Simulation summary

With GGA-PBEsol, we obtain for AgSbS2 (P4122) a volume of the unit cell of 333.0 Å³ and a number of atoms in the cell of 16.
With optB86b-vdW, we obtain for Ta5CoSi2 (P-4m2) a volume of the unit cell (Z = 1) of 125.4 Å³.
With PET-MAD-S 1.6 (machine-learned potential), we obtain for NbWCN (Pmn21) a volume of the unit cell (8 atoms) of 86.03 Å³.
Calculations on Se (P-3m1) with GGA-PBE yield a volume of the unit cell of 78.66 Å³, a number of atoms in the cell of 3 and a volume per atom of 26.22 Å³.
Calculations on BaLa3Pd (I4mm) with r2SCAN+D3(BJ)-ATM yield a volume of the unit cell (10 atoms) of 383.4 Å³ and a volume per atom of 38.34 Å³.
Calculations on Sc4RuAl3 (P4/mmm, tetragonal) with r²SCAN yield a volume of the unit cell (Z = 1) of 148.0 Å³.
Calculations on K2AuSb (Cmcm, orthorhombic) with r2SCAN+rVV10 yield a volume of the unit cell of 525.8 Å³ and a number of formula units Z of 4.
Calculations on zircon-type LuPO4 (I41/amd) with PBE+D3 yield a volume of the unit cell of 278.2 Å³ and a number of formula units Z of 4.
Calculations on LiInS2 (Pmn21, orthorhombic) with r2SCAN+D3(BJ)-ATM yield a volume of the unit cell (Z = 2) of 180.6 Å³.
With r²SCAN, we obtain for CsAsTeO6 (P312) a volume of the unit cell (Z = 1) of 150.8 Å³.
With GGA-PBEsol, we obtain for NaLaZr2O6 (P4/mmm, tetragonal) a volume of the unit cell (10 atoms) of 137.5 Å³ and a volume per atom of 13.75 Å³.
With r²SCAN, we obtain for TiMoSi2 (Pmm2, orthorhombic) a volume of the unit cell (Z = 1) of 58.04 Å³ and a volume per atom of 14.51 Å³.
With r²SCAN, we obtain for AgCu2PTe4 (Fmm2, orthorhombic) a volume of the unit cell (32 atoms) of 864.6 Å³.
Calculations on SrHI3O9 (P21/c, monoclinic) with HSEsol yield a volume of the unit cell (56 atoms) of 806.4 Å³.
With r²SCAN, we obtain for Ba2YGaTe5 (Cmc21, orthorhombic) a volume of the unit cell (Z = 4) of 1316 Å³.
With GGA-PBEsol, we obtain for Ra2AcNbO6 (C2/m) a volume of the unit cell of 339.0 Å³ and a number of formula units Z of 2.
With r²SCAN, we obtain for HgGaAlTe3Se (P1, triclinic) a volume of the unit cell of 218.2 Å³ and a number of formula units Z of 1.
With GGA-PBEsol, we obtain for InHI (Immm) a volume of the unit cell (12 atoms) of 344.0 Å³.
With r²SCAN, we obtain for ZrOs2Si2 (I4/mmm, tetragonal) a volume of the unit cell (Z = 2) of 157.6 Å³.
With GGA-PBEsol, we obtain for Sc6Ir5 (Immm, orthorhombic) a volume of the unit cell of 383.8 Å³ and a number of atoms in the cell of 22.
With PET-OMat-S (machine-learned potential), we obtain for Ru8Si3Ge (Pm, monoclinic) a volume of the unit cell (12 atoms) of 161.3 Å³.
Calculations on Ba2MoN2 (P-1) with r²SCAN yield a volume of the unit cell (Z = 12) of 1468 Å³.
With r²SCAN, we obtain for Ba5Ag2P (C2/c) a volume of the unit cell (32 atoms) of 1411 Å³.
Calculations on Pb3Se2Te (Immm) with MACE-MPA-0 (machine-learned potential) yield a volume of the unit cell of 384.3 Å³ and a number of atoms in the cell of 12.
Calculations on Sr3Ga2O6 (R-3m, rhombohedral) with r2SCAN+U yield a volume of the unit cell (hexagonal axes, Z = 9) of 1605 Å³ and a volume per atom of 16.21 Å³.
Calculations on BeGaNS (P3m1, trigonal) with r²SCAN yield a volume of the unit cell (16 atoms) of 202.9 Å³.
With optB86b-vdW, we obtain for RbHgSb (P63/mmc) a volume of the unit cell of 220.0 Å³ and a number of formula units Z of 2.
Calculations on Zr11VO24 (Pmm2) with GGA-PBE yield a volume of the unit cell (Z = 1) of 412.2 Å³.
With DFT-LDA, we obtain for Ge2SnTe4 (C2/m, monoclinic) a volume of the unit cell (14 atoms) of 401.9 Å³ and a volume per atom of 28.71 Å³.
With r²SCAN, we obtain for AuGe12Si16P3 (P1, triclinic) a volume of the unit cell (32 atoms) of 670.4 Å³ and a volume per atom of 20.95 Å³.
With r²SCAN, we obtain for LaRu2Sn2 (P4/nmm) a volume of the unit cell (Z = 2) of 220.7 Å³ and a volume per atom of 22.07 Å³.
With PBE0, we obtain for B2 ScAg (Pm-3m, cubic) a volume of the unit cell (2 atoms) of 40.40 Å³.